DFT results

hexagonal diamond Si in P63/mmc | PET-MAD-S 1.6 (machine-learned potential) | cell volume V (4 atoms): 80.83 Å³
Ni$_{2}$RhCr in F222 | r2SCAN (remark: doubtful) | cell volume V (Z = 4): 191.0 Å³
Al$_{4}$CuNi$_{2}$ in R$\bar{3}$m | EAM (force field) | cell volume V (hexagonal axes): 352.3 Å³ | number of formula units Z: 3
AlLiTeSe in Pna2$_{1}$ | HSE06+D3 | cell volume V: 396.6 Å³ | number of atoms in the cell: 16
HgCs$_{2}$GeSe$_{4}$ in I$\bar{4}$2m | AM05 | cell volume V (16 atoms): 533.6 Å³
Ga$_{5}$BAs$_{6}$ in P3m1 | GFN1-xTB (tight binding) | cell volume V: 266.0 Å³ | number of atoms in the cell: 12
Ru4Pt in P63/mmc | PBEsol | cell volume V (Z = 2): 136.7 Å³
Zn$_{3}$CdSe$_{2}$Te$_{2}$ in P$\bar{4}$m2 | MACE-MPA-0 (machine-learned potential) | cell volume V: 226.1 Å³ | number of atoms in the cell: 8
Al2AsBi in I-42d | PET-OMAD-S (machine-learned potential) | cell volume V: 431.2 Å³ | number of formula units Z: 4
ZnMoTiHf in F$\bar{4}$3m | r2SCAN+rVV10 | cell volume V (Z = 4): 266.5 Å³
Mn$_{4}$Cr$_{5}$ in I4/mmm | r2SCAN | cell volume V: 253.1 Å³ | number of atoms in the cell: 18
Co$_{3}$HfB in Pm$\bar{3}$m | LDA | cell volume V (5 atoms): 53.82 Å³